First-principles data

SevenNet-l3i5 (machine-learned potential) run on Sr₂FeTaO₆ [P4/mmm] finished: cell volume (10 atoms) = 130.8 Å³
r²SCAN+U run on Cu2Mn3O8 [C2/m] finished: cell volume (26 atoms) = 262.1 Å³, volume per atom = 10.08 Å³
PBEsol run on HgGaAlTeS₂Se [P1] finished: cell volume = 177.1 Å³, number of atoms in the cell = 7
SCAN+rVV10 run on moganite (SiO₂) finished: cell volume (36 atoms) = 438.4 Å³
r2SCAN run on LiAg₃Cl₄ [I4̄2m] finished: cell volume (16 atoms) = 399.6 Å³
PBEsol run on HfTi₂N₃ [P3̄m1] finished: cell volume (Z = 1) = 60.14 Å³, volume per atom = 10.02 Å³
MACE-MPA-0 (machine-learned potential) run on AsGa₂AlP₄ [P4̄m2] finished: cell volume = 174.2 Å³, number of formula units Z = 1
r²SCAN+rVV10 run on LaInSe₂ [R3̄m] finished: cell volume (hexagonal axes) = 375.0 Å³, number of formula units Z = 3, volume per atom = 31.25 Å³
SCAN+rVV10 run on RbTaSe₂ [P6̄m2] finished: cell volume (Z = 1) = 93.11 Å³, volume per atom = 23.28 Å³
HSE06 run on Sr₅Bi₂O₂ [P4/mmm] finished: cell volume (Z = 1) = 260.0 Å³
SevenNet-l3i5 (machine-learned potential) run on CdSc₂HfO₆ [P6̄m2] finished: cell volume = 135.1 Å³, number of atoms in the cell = 10
EAM (force field) run on Ag₂Cu₃ [R3̄m] finished: cell volume (hexagonal axes, Z = 3) = 215.6 Å³, volume per atom = 14.37 Å³
PBEsol run on InLiSn [F-43m] finished: cell volume (Z = 4) = 266.6 Å³
PBEsol run on Ta₃GaN [Cmcm] finished: cell volume (20 atoms) = 281.6 Å³
r2SCAN run on ScZr₉O₂₀ [P1] finished: cell volume (Z = 1) = 339.0 Å³
SevenNet-l3i5 (machine-learned potential) run on In3Ga2AlP6 [C2] finished: cell volume = 565.3 Å³, number of formula units Z = 2, volume per atom = 23.55 Å³
PBE run on Ta₂NbMoCo₁₂ [Imm2] finished: cell volume (Z = 2) = 378.7 Å³
r²SCAN+U run on Ba₂Ti₅O₉ [Pmm2] finished: cell volume = 198.9 Å³, number of atoms in the cell = 16
r2SCAN run on WMo2B2 [P4/mbm] finished: cell volume = 114.1 Å³, number of atoms in the cell = 10, volume per atom = 11.41 Å³
r2SCAN run on CaEuO₂ [P4/mmm] finished: cell volume = 60.24 Å³, number of atoms in the cell = 4, volume per atom = 15.06 Å³
r²SCAN+rVV10 run on SnIn₄S₇ [P3̄m1] finished: cell volume = 272.3 Å³, number of formula units Z = 1
r2SCAN run on CsNbI₆ [R3̄m] finished: cell volume (hexagonal axes) = 1203 Å³, number of atoms in the cell = 24, volume per atom = 50.14 Å³
r2SCAN run on Zr3NbO [Pm-3m] finished: cell volume = 90.35 Å³, number of formula units Z = 1
r2SCAN run on Cs3AgO2 [C2/c] finished: cell volume (Z = 4) = 712.3 Å³, volume per atom = 29.68 Å³
PBEsol run on Tl₂KGaF₆ [Fm3̄m] finished: cell volume = 674.3 Å³, number of formula units Z = 4
r²SCAN+U run on NiSi(BO₃)₂ [R3̄] finished: cell volume (hexagonal axes) = 242.4 Å³, number of formula units Z = 3
r²SCAN+rVV10 run on hexagonal TaB₂ finished: cell volume (3 atoms) = 27.35 Å³
r2SCAN run on Mo₂MnRh₃ [P4/mmm] finished: cell volume = 85.86 Å³, number of formula units Z = 1
PET-OMAD-S (machine-learned potential) run on SrZn₂N₂ [P3̄m1] finished: cell volume = 65.81 Å³, number of formula units Z = 1, volume per atom = 13.16 Å³
r2SCAN run on YAuOTe [Cmme] finished: cell volume = 335.4 Å³, number of formula units Z = 4
PBE run on LiPd [P6̄m2] finished: cell volume (2 atoms) = 28.17 Å³
r2SCAN run on ferroelectric LiNbO₃ finished: cell volume (hexagonal axes, Z = 6) = 317.4 Å³, volume per atom = 10.58 Å³